CuSeO3·2H2O (space group P212121, no. 19)
functional: r²SCAN
remark: without LO-TO splitting
highest-frequency Γ mode without LO–TO splitting: 3632 cm⁻¹

RbTlEr4Ta2W4O24 (space group P-1, no. 2)
functional: PBE0
remark: without LO-TO splitting
highest-frequency Γ mode without LO–TO splitting: 1021 cm⁻¹

CoNi3 (space group R-3m, no. 166)
functional: GGA-PBEsol
remark: without LO-TO splitting
highest-frequency Γ mode without LO–TO splitting: 310 cm⁻¹

Ga5P3AsSb (space group R3m, no. 160)
functional: r²SCAN
remark: without LO-TO splitting
highest-frequency Γ mode without LO–TO splitting: 374 cm⁻¹

indium bismuthide (InBi) (space group P4/nmm, no. 129)
functional: GGA-PBEsol
remark: doubtful: it relaxed to a cell whose proportions differ from the given one's by over 8%; without LO-TO splitting
highest-frequency Γ mode without LO–TO splitting: 121 cm⁻¹

SrNb5O8 (space group P4/m)
functional: r²SCAN
remark: without LO-TO splitting
highest-frequency Γ mode without LO–TO splitting: 600 cm⁻¹

MgCd2S2Se (space group Imm2, no. 44), at 3 GPa
functional: r²SCAN
remark: without LO-TO splitting
highest-frequency Γ mode without LO–TO splitting: 364 cm⁻¹

MgZn3Te4 (space group I-42m, no. 121)
functional: HSEsol
remark: without LO-TO splitting
highest-frequency Γ mode without LO–TO splitting: 264 cm⁻¹

LaYCu2 (space group Fm-3m, no. 225)
functional: PET-OMat-S (machine-learned potential)
remark: without LO-TO splitting
highest-frequency Γ mode without LO–TO splitting: 126 cm⁻¹

Ti2AgB2 (space group Cmmm, no. 65)
functional: GGA-PBEsol
remark: without LO-TO splitting
highest-frequency Γ mode without LO–TO splitting: 878 cm⁻¹

Cr2HfS4 (space group C2/m)
functional: r²SCAN
remark: without LO-TO splitting
highest-frequency Γ mode without LO–TO splitting: 360 cm⁻¹

Ta2VO6 (space group P42/mnm, no. 136)
functional: r²SCAN+U
remark: without LO-TO splitting
highest-frequency Γ mode without LO–TO splitting: 850 cm⁻¹